Calculated properties

1. NbC2 in P6/mmm: PBE cell volume V 26.97 Å³, number of atoms in the cell 3
2. Cs2SnBr4I2 in I4/mmm: PET-OMAD-S (machine-learned potential) cell volume V 680.8 Å³, number of formula units Z 2
3. hexagonal Ba₃BO₇P in P6₃mc: r2SCAN cell volume V (Z = 2) 388.6 Å³
4. monoclinic BiLu₃O₃ in C2/m: MACE-MPA-0 (machine-learned potential) (remark: doubtful: it relaxed to a cell whose proportions differ from the given one's by over 8%) cell volume V (Z = 4) 504.8 Å³
5. trigonal AlCuPt in P3m1: PBE cell volume V 43.27 Å³, number of formula units Z 1
6. TiMoWO9 in P4mm: r2SCAN cell volume V (12 atoms) 168.7 Å³
7. trigonal SiP₂O₆F₂ in P3̄: SevenNet-0+D3(BJ) (machine-learned potential) cell volume V (11 atoms) 133.0 Å³
8. orthorhombic Ag₁₀Pd₂Ca in Fmmm: r2SCAN cell volume V 962.5 Å³, number of formula units Z 4, volume per atom 18.51 Å³
9. tetragonal Al₆Ag₂NiCo₃ in I4mm: r2SCAN cell volume V 314.4 Å³, number of formula units Z 2
10. hexagonal Au₃Pd₂Ba₃ in P6̄2m: r2SCAN cell volume V (Z = 1) 240.6 Å³
11. monoclinic AlAuS₃ in Cc: PET-OMat-S (machine-learned potential) cell volume V (Z = 4) 413.8 Å³, volume per atom 20.69 Å³
12. VPt4 in I4/m: r2SCAN cell volume V 147.7 Å³, number of formula units Z 2, volume per atom 14.77 Å³
13. Mg2Zn5O7 in Imm2: PBEsol cell volume V (Z = 2) 331.6 Å³, volume per atom 11.84 Å³
14. tetragonal Co₃P in I4̄: r2SCAN cell volume V 340.5 Å³, number of atoms in the cell 32
15. triclinic Rb₄Ge₂Sb₂OS₇Br₂ in P1: vdW-DF-cx cell volume V 515.9 Å³, number of atoms in the cell 18
16. cubic CuCoY₂ in Fm3̄m: PBE cell volume V (Z = 4) 317.8 Å³
17. Ti5ZnGa3 in P63/mcm: r2SCAN cell volume V (Z = 2) 284.0 Å³, volume per atom 15.78 Å³
18. rhombohedral HfSc₂BaO₆ in R3: SevenNet-0 (machine-learned potential) cell volume V (hexagonal axes) 410.2 Å³, number of atoms in the cell 30
19. tetragonal WCrN₂ in P4/mmm: PBEsol cell volume V (Z = 1) 37.46 Å³, volume per atom 9.364 Å³
20. Y6CSe3S2 in C2/m: PBEsol cell volume V 503.0 Å³, number of atoms in the cell 24
21. orthorhombic NiCo₂Fe in Pmm2: EAM (force field) cell volume V (Z = 1) 44.64 Å³
22. rhombohedral ZrCl in R3̄m: PBE+D3(BJ) cell volume V (hexagonal axes) 266.1 Å³, number of atoms in the cell 12
23. La2Mn2Ge2N in C2/m: r2SCAN cell volume V 274.7 Å³, number of atoms in the cell 14
24. L10 PtFe in P4/mmm: OFR2 cell volume V (2 atoms) 27.06 Å³
25. rhombohedral GaSr₂SbO₆ in R3̄: r2SCAN cell volume V (hexagonal axes) 366.0 Å³, number of atoms in the cell 30
26. rhombohedral IrCo₃Y₂ in R3̄m: r2SCAN cell volume V (hexagonal axes) 292.1 Å³, number of atoms in the cell 18, volume per atom 16.23 Å³
27. rhombohedral Ba₂BN₂I in R3̄m: SG4 cell volume V (hexagonal axes, Z = 3) 471.9 Å³
28. triclinic Pb₅SiO₈ in P1̄: r²SCAN+rVV10 cell volume V 215.7 Å³, number of formula units Z 1
29. hexagonal Bi₂AgK₅ in P6₃/mmc: r2SCAN cell volume V (Z = 2) 675.4 Å³
30. rhombohedral Zn₅Sr₄Na₂Si₅ in R3m: r²SCAN+rVV10 cell volume V (hexagonal axes, 48 atoms) 1098 Å³
31. rhombohedral Cu₃Rb₂O₄ in R3̄m: r²SCAN+rVV10 cell volume V (hexagonal axes) 437.9 Å³, number of formula units Z 3, volume per atom 16.22 Å³
32. ZnO: HSE06 cell volume V 47.77 Å³, number of formula units Z 2, volume per atom 11.94 Å³